Computed values

trigonal Al2WO6 [P-31m], p-type transport | r²SCAN with spin–orbit coupling | Seebeck coefficient α for a doping density of 1e+18/cm³ at 300 K 534 uV/K | Seebeck coefficient α for a doping density of 1e+19/cm³ at 300 K 338 uV/K | Seebeck coefficient α for a doping density of 1e+20/cm³ at 300 K 161 uV/K | Seebeck coefficient α for a doping density of 1e+21/cm³ at 300 K 79 uV/K
DyPt3B [P4mm], holes | r²SCAN with spin–orbit coupling (remark: The undoped crystal's own electrons and holes change the coefficient by 10 μV/K or more up to 10²¹ per cm³ at 300 K, up to 10²¹ at 600 K and up to 10²¹ at 900 K, and the second set's often at heavier doping and lower temperature too. Those values, of which some even have their sign reversed, hang on the overlap, and on giving electrons and holes the same relaxation time. r2SCAN can close a real gap. In the DFT code and without spin-orbit coupling, HSE06 gives these bands no gap) | Seebeck coefficient α for a doping density of 1e+18/cm³ at 300 K -1 uV/K | Seebeck coefficient α for a doping density of 1e+19/cm³ at 300 K -1 uV/K | Seebeck coefficient α for a doping density of 1e+20/cm³ at 300 K 0 uV/K | Seebeck coefficient α for a doping density of 1e+21/cm³ at 300 K 2 uV/K